Simulation summary

At the r²SCAN+SOC level, electrons in Mg2Sn2AsP3 in C2 shows a highest power factor over relaxation time (with a coefficient of at least 100 microvolt per K, 300 K) of 15 ×10¹⁰ W/(m K² s).

According to r2SCAN, BaCrCoP2 in I-4m2, tetragonal has a magnetisation of 0.13 T and a spin polarisation at Fermi level of 46 %.

According to r²SCAN+rVV10, InGaAsP in R3m, rhombohedral has a nearest neighbours (Ga–As) of 2.43 Å, a nearest neighbours (Ga–P) of 2.45 Å and a nearest neighbours (In–P) of 2.55 Å.

According to r²SCAN+U, HgCrMoF6 in P-31c, trigonal has a sizes of spin moments (with spin-orbit coupling, Cr) of 2.43 μB, a sizes of spin moments (with spin-orbit coupling, Mo) of 1.77 μB and a net spin moment (with spin-orbit coupling) of 6.00 μB per formula unit.

At the r2SCAN level, KMoO3F in P21/m, monoclinic shows a mean Bader charge (K) of 0.90 e, a mean Bader charge (Mo) of 2.83 e, a mean Bader charge (O) of -0.98 e and a mean Bader charge (F) of -0.78 e.

According to HSE06, chalcopyrite CuGaSe2 in I-42d, tetragonal (+3.6% shear strain between [110] and [001]) has a computed smallest direct gap of 1.331 eV, an energy relative to the unstrained cell of 3.780 meV/atom and a shear stress of 1.526 GPa. Experiment gives unstrained CuGaSe2 (chalcopyrite, I-42d) a band gap of 1.66 eV.

According to HSE06, Ba6Ru3O14 in P3, trigonal has an electron mass in the lightest direction of 9.4 m_e, an electron density of states mass of 8.6 m_e, an effective density of conduction states at 300 K of 6.4e+20 per cm³, a hole mass of 21 m_e, a hole mass in the lightest direction of 9.4 m_e and a hole density of states mass of 7.0 m_e.

At the HSE06 level, H on the O site (next to 5 Li and 1 U) in Li4UO5 in I4/m, tetragonal (1 in 20) (remark: doubtful) shows a computed widest gap near the Fermi level of 1.706 eV.

According to EAM (force field), FeCo3Ni3 in P63/m has an elastic constant C44 of 53.57 GPa, a Poisson's ratio (Hill average) of 0.329, a longitudinal speed of sound in a polycrystal of 5.353 km/s, a transverse speed of sound in a polycrystal of 2.701 km/s and an elastic Debye temperature of 404.1 K.

According to r2SCAN, Rh2TaSi in I4/mmm, tetragonal has a permittivity at 633 nm (ε1) of 8.0 and a permittivity at 633 nm (ε2) of 23.

At the PBEsol level, CdZr6N4 in Cmcm, orthorhombic shows a shear modulus of 97 GPa and a Young's modulus of 250 GPa.

At the r2SCAN level, BaCu9Si4 in I4/mcm, tetragonal shows a reflectance (450 nm) of 54 %, a reflectance (550 nm) of 58 %, a reflectance (633 nm) of 55 % and a reflectance (650 nm) of 55 %.

According to r²SCAN+U+rVV10, K2NiBr6 in Fm-3m, cubic has a formation energy of -1.0 eV per atom.

At the GW (G0W0 from r²SCAN) level, OsPS in P21/c, monoclinic shows a computed band gap of 1.4 eV.

At the r2SCAN level, HgNb2O6 in C2/m, monoclinic shows an energy above hull of 8 meV/atom, a cohesive energy of 5.72 eV/atom, a density of 6.52 g/cm³ and a formation energy with spin-orbit coupling of -2.337 eV/atom.

According to HSE06, RbPtH2 in Cmcm, orthorhombic (remark: without LO-TO splitting) has a highest zone-center phonon of 1628 cm⁻¹.

At the r²SCAN+rVV10 level, RbAgZrSe3 in P21/m, monoclinic shows an energy above hull of 0.0 meV/atom, a cohesive energy of 4.29 eV/atom and a density of 5.38 g/cm³.

According to r²SCAN+rVV10, glassy C:H (34 at.% H, 2.279 g/cm3) (remark: a learned potential made the glass) has a Young's modulus of 280.955 GPa, a mean coordination of 3.442, a mean bond length of 1.482 Å, a formation energy of 0.248 eV/atom and a pressure of 14.236 GPa.

At the r2SCAN level, MnNi3 in Pmmm shows a field gradient Vzz (Mn) of 0.74 ×10²¹ V/m², a field gradient's asymmetry (Mn) of 0.55, a quadrupole coupling size (Mn) of 5.87 MHz and a highest NQR line (Mn) of 1.67 MHz.

At the r²SCAN+rVV10 with HSE06 band edges level, interstitial Ba in BaTb2S4 in Pnma, orthorhombic (in the growth that favours it most) (remark: further charges may be stable) shows a formation energy with Fermi level in mid gap of 2.46 eV.

According to r2SCAN, NbCoGe in F-43m has a shear modulus of 108 GPa, a Young's modulus of 274 GPa, a Poisson ratio of 0.27, a density of 8.18 g/cm³, a hydrostatic bulk modulus of 195 GPa and a universal anisotropy index of 0.00.

According to r2SCAN, Mg2Si5N8 in Cc, monoclinic has a strongest Raman line of 164 cm-1, a strongest Raman line percent of area of 28, a strongest Raman line efficiency of 40 ×10⁻⁹ per cm per sr, a total Raman efficiency of 150 ×10⁻⁹ per cm per sr and a mean electronic permittivity of 3.90.

According to r²SCAN+rVV10, KNdTe4 in P4/nbm, tetragonal (at 300 K) has a cubic forces at classical thermal displacements percent of harmonic of 22, a four phonon percent of heat carrying phonons scattering of 6 and a tunnelling percent of conductivity of 8.

At the HSE06 level, K3AtBr2 in P-3m1 shows a computed least direct gap of 4.05 eV, a computed band gap with spin-orbit coupling of 3.14 eV and a computed least direct gap with spin-orbit coupling of 3.14 eV.